DFT results

According to PBEsol, Ag$_{2}$InGaO$_{4}$ (P$\bar{6}$m2) (remark: doubtful) has a hole effective mass (harmonic mean over directions) of 1.267 m₀.

According to r2SCAN, La$_{3}$Ag$_{3}$Zn$_{8}$ (Immm) has an electronic DOS at the Fermi energy of 0.53 per eV per atom.

According to r2SCAN, CaSn(PO$_{4}$)$_{2}$ (C2/m) has a m$_{e}$* along b of 0.51 m₀, a m$_{e}$* at 6° from the (100) plane normal of 0.81 m₀ and an effective electron mass at 6° to the c direction of 0.91 m₀.

At the r2SCAN level, La4Pt2O (I4/mmm) shows a partial DOS of La 5d states at E$_{F}$ per eV and La atom of 0.85, a partial DOS of La 4f states at E$_{F}$ per eV and La atom of 0.067, a partial DOS of Pt 5d states at E$_{F}$ per eV and Pt atom of 0.16 and a partial DOS of O 2p states at E$_{F}$ per eV and O atom of 0.014.

At the HSE06 level, MnNi$_{2}$Al$_{3}$ (P4/mmm) (remark: not the ground state; doubtful) shows a volume of 12.8 A^3/atom.

At the SCAN+rVV10 level, Ag2SiTe3 (Imm2) (+0.75% uniaxial strain along [100]) shows an E(ε) − E(0) of 0.184 meV per atom and a σ (uniaxial, tension positive) of 0.283 GPa.

At the r2SCAN with HSE06 band edges level, a vacancy on the Ge sublattice in LiGeBO$_{4}$ (I$\bar{4}$) shows a zero-phonon line energy E$_{ZPL}$ for capture of a hole by the defect with charge -1 of 3.54 eV, a structural relaxation energy after a defect of charge -1 captures a hole of 2.55 eV, a peak emission energy E$_{em}$ for hole capture at charge -1 (if radiative) of 0.99 eV and a free-to-bound emission linewidth at room temperature (hole capture in charge state -1) of 0.90 eV.

According to r2SCAN with HSE06 band edges, a Ni atom occupying a Cu lattice site in Cu$_{2}$HgGeSeS$_{3}$ (Cm) has a zero-phonon line energy E$_{ZPL}$ for capture of a hole by the defect with charge 0 of 0.68 eV, a structural relaxation energy after a defect of charge 0 captures a hole of 0.12 eV, a peak emission energy E$_{em}$ for hole capture at charge 0 (if radiative) of 0.55 eV and a free-to-bound emission linewidth at room temperature (hole capture in charge state 0) of 0.19 eV.

At the r2SCAN level, Na$_{3}$PtSc$_{3}$O$_{8}$ (R$\bar{3}$m) shows a V$_{zz}$ at the Na nucleus of -0.84 ×10²¹ V/m², an EFG asymmetry parameter η at the Na site of 0.36, a modulus of the sodium nuclear quadrupole coupling e²Qq/h of 2.12 MHz, a highest Na NQR frequency of 1.08 MHz, a V$_{zz}$ at the Sc nucleus of 3.41 ×10²¹ V/m² and an EFG asymmetry parameter η at the Sc site of 0.15.

At the PBE0 level, KLuO$_{2}$ (P6$_{3}$/mmc) shows a bulk modulus B$_{0}$ of 92 GPa.

At the HSE06 level, CeVSbO$_{6}$ (P$\bar{3}$1c) shows a computed band gap of 1.34 eV.

At the r2SCAN+rVV10 shifted to the HSE06 gap level, K3CrPu2Se6 (C2/m) shows a refractive index in the long-wavelength limit of 2.51, a high-frequency relative permittivity of 6.28, a RI at 589 nm of 2.55, a birefringence Δn at long wavelengths of 0.413, an optical birefringence at 589 nm of 0.512 and an absorption threshold for vertical transitions at α = 1 μm⁻¹ of 1.47 eV.

At the r2SCAN level, KHCl$_{2}$ (C2/c) shows a mean electronic dielectric constant ε$_{∞}$ of 2.237 and an orientationally averaged refractive index in the long-wavelength limit of 1.496.

At the GFN1-xTB (tight binding) level, Al$_{6}$NP$_{5}$ (Pmm2) shows a G$_{H}$ of 37.17 GPa, a Young's modulus (Voigt–Reuss–Hill average) of 95.00 GPa, a Voigt-Reuss-Hill Poisson ratio ν$_{VRH}$ of 0.278, a Vickers hardness H$_{V}$ from an empirical formula of 5.612 GPa, a polycrystalline longitudinal elastic wave velocity v$_{l}$ of 7.250 km/s and a speed of sound (shear waves, polycrystal) of 4.020 km/s.

According to r2SCAN, Mg$_{2}$Cu$_{3}$Ge$_{2}$ (C2/m) has a worst-axis resistivity scaling figure of merit ρ$_{0}$ × λ of 18.2 ×10⁻¹⁶ Ω m².

At the r2SCAN+rVV10 level, LiMgScBr$_{6}$ (P$\bar{3}$1c) shows a m$_{h}$* (ab plane) of 5.6 m₀ and an effective mass of holes in the c direction of 0.56 m₀.